DFT results

calcium ferrite-type MgAl2O4, Al interstitial by r2SCAN with HSE06 band edges (remark: further charges may be stable) => transition level ε(3+/2+) measured from the VBM 4.75 eV, transition level ε(3+/2+) measured down from the CBM 2.39 eV, transition level ε(2+/+) measured from the VBM 5.88 eV, transition level ε(2+/+) measured down from the CBM 1.25 eV, transition level ε(+/0) measured from the VBM 7.11 eV, transition level ε(+/0) measured down from the CBM 0.02 eV
Aea2 Si2CN4(100) on Fm-3m Rb2TeCl6(100) by r2SCAN+rVV10 => work of separation 0.36 J/m^2, minimum atom–atom distance between film and substrate 2.12 Å, potential step due to the interface dipole 2.81 eV
ScSb3Te6 (R-3m), neutral Te vacancy, under Te-rich growth conditions, 3a site at x = 0, y = 0, z = 0 by r2SCAN+rVV10 => formation energy E_f 1.59 eV
zinc blende CdTe (F-43m), Co substitutional on Cd, defect formation energy minimized over growth conditions by r2SCAN+rVV10 with HSE06 band edges => formation energy at the VBM for charge state 0 0.49 eV, formation energy at the VBM for charge state -1 1.92 eV
MgSnTeO6 (P-31c), T = 300 K by r2SCAN meta-GGA => phonon frequency below which 50% of the heat is carried 83 cm⁻¹, phonon frequency below which 90% of the heat is carried 192 cm⁻¹
NiGeP3 (Cc) by r2SCAN meta-GGA => interband contribution to ε2 at 3 eV 14, interband contribution to ε2 at 5 eV 14
BaMn(BO3)2 (R-3) by r2SCAN+U (remark: without LO-TO splitting) => maximum zone-center phonon frequency (no LO-TO splitting) 1229 cm⁻¹
C16H12I2N4 (P21/c) by r2SCAN+rVV10 => calculated VBM–CBM gap 1.47 eV
ScW2Al4 (I4/mmm) by HSE06 hybrid DFT => mean atomic volume 16.4 Å^3/atom
Hg3SeS2 (Fdd2) by r2SCAN+rVV10 => mean atomic volume 26.7 Å^3/atom
SrMg2O3 (Immm), (100) surface, 10.0 Å film by r2SCAN meta-GGA => VBM depth below vacuum 4.65 eV
Sc6TaO12 (R-3) by r2SCAN meta-GGA => formation energy -3.61 eV/atom
monoclinic HfO2 (P21/c), La on Hf's site next to S on O's site by HSE06 hybrid DFT (remark: the host may rearrange around La_Hf–S_O(+3); a level of La_Hf–S_O may be missing) => metastable transition level ε(4+/3+) measured from the VBM 0.49 eV, metastable transition level ε(4+/3+) measured down from the CBM 5.20 eV, metastable transition level ε(3+/2+) measured from the VBM 2.20 eV, metastable transition level ε(3+/2+) measured down from the CBM 3.48 eV
CuIrS2 (C2/m) by DFT (PBEsol) => formation energy -0.30 eV/atom
GeAsTe (Pnna), T = 600 K by r2SCAN+rVV10 => κ-weighted median phonon group velocity for transport along the least conductive direction 0.83 km s⁻¹, median relaxation time τ of the heat carriers in the most thermally resistive direction 19 ps
Tl6AlGaPtO8 (F-43m) by MACE-MPA-0 (machine-learned potential) => speed of sound (longitudinal, polycrystalline) 3.333 km s⁻¹, transverse elastic wave velocity in the polycrystal 1.516 km s⁻¹, Debye temperature from elastic constants 197.9 K
Sc3HfPd4 (R-3m) by r2SCAN meta-GGA => bulk elastic modulus 125 GPa
CuAuGa2O4(11-20) (P-6m2), CuAuGa2O4 termination above CuAuGa2O4 by r2SCAN meta-GGA => specific surface energy 1.15 J/m^2
KUCl4 (C2/c) by r2SCAN+U => Vzz at the K nucleus 0.76 ×10²¹ V/m², potassium electric field gradient (EFG) asymmetry parameter 0.52, modulus of the potassium nuclear quadrupole coupling e²Qq/h 1.11 MHz, K NQR frequency ν_NQR (highest line) 0.580 MHz
Mg4Ni6Ge2AsO16 (R3m) by r2SCAN+U => crystal density 5.29 g/cm^3, formation energy with respect to competing phases 69 meV per atom, density of states at the Fermi level 0.28 per eV per atom
V3W2 (C2/m) by r2SCAN meta-GGA => interband contribution to ε2 at 3 eV 20, interband contribution to ε2 at 5 eV 18
Y3InN2 (P6_3/mmc) by HSE06 hybrid DFT => magnetic moment 0.00 μB/atom
SnGeSe4 (C2/c) by r2SCAN+D3(BJ) => hole effective mass (harmonic mean over directions) 0.396 m_0
ZnAu2Al (P4/mmm) by HISS+SOC => density of states within about 0.2 eV of the Fermi energy 0.174 states/eV per atom, Fermi-surface average of vF 14.06 10⁵ m/s